First-principles data

* SrCuTeF [P4/nmm, no. 129], I atom occupying a Te lattice site (I_Te): r2SCAN with HSE06 band edges zero phonon line (hole capture at charge -1) 1.54 eV, relaxation energy (hole capture at charge -1) 0.43 eV, mean phonon energy (hole capture at charge -1) 16 meV, lower bound on the Huang Rhys factor (hole capture at charge -1) 25.9, classical barrier to nonradiative capture (hole capture at charge -1) 0.73 eV, emission peak if radiative (hole capture at charge -1) 1.11 eV